| Compound | Symmetry | Functional | Result |
|---|---|---|---|
| Ga2ZrO5 | C2/c, No. 15 | r2SCAN | density 5.85 g/cm³; energy above competing phases 127 meV/atom; cohesive energy 5.78 eV/atom |
| Zr3Rh2In3 | P-62m, No. 189 | r2SCAN | density 8.54 g/cm³; energy above competing phases -27 meV/atom; cohesive energy 5.09 eV/atom; states at Fermi level 0.37 per eV per atom |
| Ti3Cu3Sb4 | Cmcm, No. 63 | r2SCAN+rVV10 | density 7.37 g/cm³; energy above competing phases 132 meV/atom; cohesive energy 4.07 eV/atom; states at Fermi level 0.58 per eV per atom |
| CaLaLiSSe2 | Cmcm, No. 63 | PBEsol | density 4.376 g/cm³; mean distance to the nearest neighbour 2.612 Å; lattice constant a 4.108 Å; lattice constant b 12.80 Å; lattice constant c 10.85 Å; mean distance from the Li site to its 4 nearest neighbours 2.461 Å |